Calculated properties

Formula & Symmetry & Case & Theory & Remark & Result \\
\hline
monoclinic PbSnAt$_4$ & P2/m & - & r²SCAN+rVV10 & - & electrons per atom (filled shells, Sn 5p) 1.8; band centre from the valence band top (filled shells, Sn 5p) -3.06 eV; electrons per atom (filled shells, At 6p) 5.2; band centre from the valence band top (filled shells, At 6p) -2.01 eV \\
K3Mo10O30 & C2/m & - & HSE06+D3 & - & formation energy -1.91 eV per atom \\
tetragonal Sr$_2$Pd$_4$Zn$_3$Ga & P$\bar{4}$m2 & - & r2SCAN & - & plasma frequency 4.30 eV; rms Fermi velocity 5.67 ×10⁵ m/s; resistivity times mean free path 17.0 ×10⁻¹⁶ Ω m²; lowest plasma frequency 3.32 eV; highest plasma frequency 4.72 eV; resistivity times mean free path along best axis 14.3 ×10⁻¹⁶ Ω m² \\
trigonal Hg$_3$SSe$_2$ & P3m1 & - & Stillinger-Weber (force field) & - & volume 27.1 Å³ per atom \\
tetragonal Sc$_5$GaAl$_2$ & I4/mcm & - & r2SCAN & - & electrons outside the atoms per formula unit 0.22 \\
rhombohedral NpBrClF & R3m & - & r²SCAN+rVV10 shifted to the HSE06 gap & - & refractive index at 589 nm (across c) 1.92; refractive index at 589 nm (along c) 1.87 \\
cubic Zr$_4$Fe$_7$Si$_6$ & Im$\bar{3}$m & - & r2SCAN & - & mean Bader charge (Zr) 1.58 e; mean Bader charge (Fe) -0.29 e; mean Bader charge (Si) -0.72 e \\
tetragonal La$_5$SnTe$_4$ & I4/m & - & r²SCAN+rVV10 & - & plasma frequency 3.74 eV; rms Fermi velocity 5.95 ×10⁵ m/s; resistivity times mean free path 21.9 ×10⁻¹⁶ Ω m²; lowest plasma frequency 3.58 eV; highest plasma frequency 4.03 eV; resistivity times mean free path along best axis 18.8 ×10⁻¹⁶ Ω m² \\
tetragonal LiCa$_2$C$_3$H & P4/mbm & negative charge carriers (e⁻) & r²SCAN + SOC & - & Seebeck coefficient at 300 K (doping 1e+18 per cm³) -578 μV/K; Seebeck coefficient at 300 K (doping 1e+19 per cm³) -380 μV/K; Seebeck coefficient at 300 K (doping 1e+20 per cm³) -187 μV/K; Seebeck coefficient at 300 K (doping 1e+21 per cm³) -52 μV/K \\
orthorhombic Pd$_2$Au$_5$Al & Pbam & - & r2SCAN & - & quadrupole coupling size (Al) 7.83 MHz; highest NQR line (Al) 2.33 MHz \\
crystalline Zr3TiN4 on amorphous HfSiO4 with 7 O/nm² between them & - & - & r²SCAN with HSE06 band edges & a learned potential made the glass; doubtful & hole barrier 3.948 eV \\
tetragonal Au$_2$AgIn & I4/mmm & - & r2SCAN & - & mean interband ε2 from 800 to 2500 nm 15 \\